First-principles data

According to r²SCAN+rVV10 with HSE06 band edges, a film of cubic RbI(110) on orthorhombic Ca₂Ga₂O₅(010) has a valence offset (film less substrate) of -0.213 eV and a conduction offset (film less substrate) of 0.388 eV.

According to DFT-HSE06, Mg₃Hg₃Se₂S₄ (Cm) has a calculated band gap of 1.8 eV.

At the DFT-r2SCAN level, Mg₂PtIn (P6₃/mmc) shows a mean interband ε2 from 800 to 2500 nm of 19.

At the DFT-r2SCAN level, Ta₂NiB₂ (Immm) shows a states at the Fermi level of 0.42 per eV per atom.

At the DFT-r2SCAN level, Sc₂PdIn (P4/mmm) shows a volume of 20 Å³/atom.

At the r²SCAN+rVV10 with HSE06 band edges level, a vertical WSeS/MoₓW₁₋ₓS₂ (x = 0.5) heterostructure of monolayers (remark: this method failed a lab check: barrier for holes) shows a hole barrier from the lower sheet into the upper of -0.145 eV.

At the DFT-r2SCAN level, PbTi₂SnO₆ (R3m) shows a calculated band gap of 2.0 eV.

At the DFT-r2SCAN level, CaPd₅In₂ (I4/mmm) shows a states at the Fermi level per eV per atom of its element (Ca 3d) of 0.21, a states at the Fermi level per eV per atom of its element (Pd 4d) of 0.23, a states at the Fermi level per eV per atom of its element (In 5s) of 0.062 and a states at the Fermi level per eV per atom of its element (In 5p) of 0.40.